First-principles data

Crystal  Space group  System  measured  Functional  Remark  Computed energy band gap [eV]
KLiO  Cmce  -  -  r²SCAN  -  2.23
KCuMnSe2  I-4m2  -  -  HSE06  -  2.56
KSnGeH  P3m1  -  -  r²SCAN  -  0.79
YScAl<sub>2</sub>N<sub>4</sub>  P4mm  -  -  PBEsol  doubtful: the gap is so narrow that the bands may be crossed or inverted  0.14
KAu<sub>3</sub>S<sub>2</sub>  P6<sub>3</sub>mc  -  -  HSEsol  -  2.88
Hg5Se4Te  I-4m2  -  -  r²SCAN+D4  -  0.00
Ba<sub>4</sub>HfSn<sub>3</sub>O<sub>12</sub>  Im-3m  -  -  GW (G0W0 from r²SCAN)  -  4.58
θ-tantalum nitride  P-6m2  -  TaN (ε, hexagonal, P-62m): band gap = 0 eV (a metal, no gap)  HSE06  -  0.00
Mg<sub>3</sub>BeSe<sub>4</sub>  I-42m  -  -  an optimally tuned hybrid with spin-orbit coupling  -  4.58
barium cerate (BaCeO<sub>3</sub>)  Imma  -  BaCeO3 (perovskite, Pnma): band gap = 3.2 eV  DD-r²SCANH with spin-orbit coupling  -  4.41
Y<sub>2</sub>AlN<sub>3</sub>  P-3m1  -  -  PBE+rVV10L  -  0.45
K2PdCl5  P4/mmm  no spin  -  r²SCAN+rVV10  -  0.25
ordered Si<sub>0.5</sub>Sn<sub>0.5</sub>  Cm  -1% equibiaxial strain in (100)  -  PBEsol  -  0.00
sodium indate (NaInO<sub>2</sub>)  R-3m  -  NaInO2 (layered structure): band gap = 3.9 eV  PBE  -  0.83
Nb<sub>5</sub>Sb<sub>4</sub>  I4/m  -  band gap = 0 eV (a metal, no gap)  r²SCAN  -  0.00
rock-salt rubidium chloride  -  -  band gap = 8.29 eV  PBEsol  -  4.90